{"compound": "In2Ga2PSb3", "space_group": "P3m1", "method": "DFT (r2SCAN)", "unit-cell volume [Å³]": 238.2, "number of atoms in the cell": 8}
{"compound": "rhombohedral Cl3CsGe", "method": "rev-vdW-DF2", "unit-cell volume (hexagonal axes) [Å³]": 465.3, "number of atoms in the cell": 15, "volume per atom [Å³]": 31.02}
{"compound": "Li2GeS3", "space_group": "Imm2", "method": "DFT (r2SCAN)", "unit-cell volume [Å³]": 241.8, "number of atoms in the cell": 12}
{"compound": "Cd2STe5Zn4", "space_group": "Cm, No. 8", "method": "DFT (r2SCAN)", "unit-cell volume [Å³]": 696.8, "number of formula units Z": 2}
{"compound": "CuAu-ordered AsGa2P", "space_group": "P-4m2, No. 115", "method": "PBE+D3", "remark": "doubtful", "unit-cell volume [Å³]": 86.38, "number of formula units Z": 1}
{"compound": "As4Cu3Mg3", "space_group": "P-43m, No. 215", "method": "DFT (r2SCAN)", "unit-cell volume [Å³]": 197.3, "number of atoms in the cell": 10}
{"compound": "InN3Sc2", "space_group": "Immm, No. 71", "method": "DFT (LDA)", "unit-cell volume [Å³]": 136.7, "number of formula units Z": 2}
{"compound": "α-S3Sm2", "method": "DFT (r2SCAN)", "unit-cell volume (Z = 4) [Å³]": 458.2}
{"compound": "BaCF", "space_group": "C2/m, No. 12", "method": "DFT (r2SCAN)", "unit-cell volume [Å³]": 257.3, "number of atoms in the cell": 12}
{"compound": "Mg2O4Ti", "space_group": "Imma, No. 74", "method": "PET-OMAD-S (machine-learned potential)", "unit-cell volume (Z = 8) [Å³]": 599.0}
{"compound": "ordered ZnS0.5Te0.5", "space_group": "R3m, No. 160", "method": "AM05", "unit-cell volume (hexagonal axes) [Å³]": 281.9, "number of atoms in the cell": 12, "volume per atom [Å³]": 23.49}
{"compound": "AsNiO5V", "space_group": "C2/c, No. 15", "method": "PBE+U", "unit-cell volume (32 atoms) [Å³]": 391.4}